{"compound": "LiPaRbTe4", "space_group": "P2_1/m", "method": "r2SCAN+rVV10", "density of states at the Fermi level with spin-orbit coupling [per eV per atom]": 0.24}
{"compound": "AuMg2Ni2Zn5", "space_group": "P4/mbm", "method": "r2SCAN", "density of states at the Fermi level with spin-orbit coupling [per eV per atom]": 0.34}
{"compound": "EuO6PtSr2", "space_group": "P2_1/c", "method": "r2SCAN", "density of states at the Fermi level with spin-orbit coupling [per eV per atom]": 0.57}
{"compound": "PdRh5Ta6", "space_group": "Immm", "method": "r2SCAN", "density of states at the Fermi level with spin-orbit coupling [per eV per atom]": 0.68}
{"compound": "PtRh2Y3", "space_group": "P4/mmm", "method": "r2SCAN", "density of states at the Fermi level with spin-orbit coupling [per eV per atom]": 0.53, "spin-orbit-corrected cohesive energy E_coh [eV/atom]": 5.64}
{"compound": "Al2Ir2Y", "space_group": "P4/nmm", "method": "r2SCAN", "density of states at the Fermi level with spin-orbit coupling [per eV per atom]": 0.44, "spin-orbit-corrected cohesive energy E_coh [eV/atom]": 5.78}
{"compound": "Ni2RhI6", "space_group": "C2/m", "method": "r2SCAN+U+rVV10", "density of states at the Fermi level with spin-orbit coupling [per eV per atom]": 0.18}
{"compound": "Bi2Cu2InO4Te2", "space_group": "I4/mmm", "method": "r2SCAN+rVV10", "density of states at the Fermi level with spin-orbit coupling [per eV per atom]": 0.16}
{"compound": "GdSb2YZr2", "space_group": "I4mm", "method": "r2SCAN+rVV10", "density of states at the Fermi level with spin-orbit coupling [per eV per atom]": 0.67}
{"compound": "In7Sn3", "space_group": "C2/m", "method": "r2SCAN", "density of states at the Fermi level with spin-orbit coupling [per eV per atom]": 0.42}
{"compound": "SrCaAu4Zn2", "space_group": "R-3m", "method": "r2SCAN", "density of states at the Fermi level with spin-orbit coupling [per eV per atom]": 0.43}
{"compound": "C40 Si2Ta", "method": "r2SCAN", "density of states at the Fermi level with spin-orbit coupling [per eV per atom]": 0.31, "spin-orbit-corrected cohesive energy E_coh [eV/atom]": 6.06}
{"compound": "CeN4Pa3", "space_group": "Cmmm", "method": "r2SCAN", "density of states at the Fermi level with spin-orbit coupling [per eV per atom]": 0.64}
{"compound": "Au2Pd6Y", "space_group": "P4_2/mnm", "method": "r2SCAN", "density of states at the Fermi level with spin-orbit coupling [per eV per atom]": 0.41}
{"compound": "Sb5Sr8Te", "space_group": "I-4", "method": "r2SCAN+rVV10", "density of states at the Fermi level with spin-orbit coupling [per eV per atom]": 0.40}
{"compound": "MgP2Pt7Sn2", "space_group": "I4/mmm", "method": "r2SCAN", "density of states at the Fermi level with spin-orbit coupling [per eV per atom]": 0.47}
{"compound": "Pu3Sb", "space_group": "Pm-3m", "method": "r2SCAN+rVV10", "density of states at the Fermi level with spin-orbit coupling [per eV per atom]": 1.58}
{"compound": "Sc4SiTe", "space_group": "C2/c", "method": "r2SCAN", "density of states at the Fermi level with spin-orbit coupling [per eV per atom]": 0.54}
{"compound": "NbNi14Sn", "space_group": "P4/mmm", "method": "r2SCAN", "density of states at the Fermi level with spin-orbit coupling [per eV per atom]": 0.88}
{"compound": "O12SbTm6", "space_group": "R-3", "method": "r2SCAN", "remark": "4f levels left out", "density of states at the Fermi level with spin-orbit coupling [per eV per atom]": 0.41}
{"compound": "Mo2Pt5Rh", "space_group": "Amm2", "method": "r2SCAN", "density of states at the Fermi level with spin-orbit coupling [per eV per atom]": 0.63}
{"compound": "AuGaV", "space_group": "P4/nmm", "method": "r2SCAN", "density of states at the Fermi level with spin-orbit coupling [per eV per atom]": 0.57}
{"compound": "Ba2Pd6SiSn", "space_group": "C2/m", "method": "r2SCAN", "density of states at the Fermi level with spin-orbit coupling [per eV per atom]": 0.42}
{"compound": "In3IrSr", "space_group": "Imma", "method": "r2SCAN", "density of states at the Fermi level with spin-orbit coupling [per eV per atom]": 0.25}